Formula & Symmetry & Case & Functional & Result & experimental value \\
\hline
rhombohedral TiZrPb$_2$O$_6$ & R3m, No. 160 & gallium-for-titanium substitution (GaTi), 1-in-4 replacement & r2SCAN+rVV10+SOC & computed widest gap near the Fermi level 2.990 eV; computed gap between filled and empty levels 0.000 eV & - \\
monoclinic Gd$_2$Cl$_3$ & C2/m, No. 12 & neutral gadolinium self-interstitial ($\mathrm{Gd_{i}}$), 30-atom supercell & DFT (r2SCAN) & computed widest gap near the Fermi level 0.236 eV; computed gap between filled and empty levels 0.236 eV & undoped Gd2Cl3 (C2/m): band gap = 0.85 eV (from slope of log resistivity vs 1/T, resistivity versus temperature) \\
alpha-HgS & - & - & rVV10 & computed widest gap near the Fermi level 1.150 eV; computed gap between filled and empty levels 1.150 eV & band gap = 2.1 eV (red HgS) \\
trigonal Al$_3$GaIn$_2$As$_6$ & P3m1, No. 156 & - & DD-RSH-CAM & computed widest gap near the Fermi level 1.325 eV; computed gap between filled and empty levels 1.325 eV & - \\
Al5P4Sb & I-4 & neutral Al-on-Sb antisite, 40-atom cell & hybrid DFT (HSE06) & computed widest gap near the Fermi level 0.747 eV; computed gap between filled and empty levels 0.747 eV; net spin moment of the cell 2 μB; largest spin moment on one atom 0.377 μB & - \\
monoclinic Li$_2$Cs$_3$Br$_5$ & Cm, No. 8 & - & DFT (r2SCAN) & computed widest gap near the Fermi level 5.077 eV; computed gap between filled and empty levels 5.077 eV & - \\
monoclinic InScY$_6$N$_8$ & P2/m, No. 10 & neutral yttrium monovacancy (VY) (site 4 of 4), 32-atom supercell & hybrid DFT (HSE06) & computed widest gap near the Fermi level 0.866 eV; computed gap between filled and empty levels 0.000 eV; net spin moment of the cell 2.999 μB; largest spin moment on one atom 0.336 μB & - \\
tetragonal PtS & P4$_2$/m, No. 84 & calcium-for-platinum substitution (CaPt) (site 3 of 3), 6.25% Ca-doped & hybrid DFT (HSE06) & computed widest gap near the Fermi level 1.365 eV; computed gap between filled and empty levels 1.365 eV & undoped PtS (P42/mmc): band gap = 0.64 eV (thermal gap) \\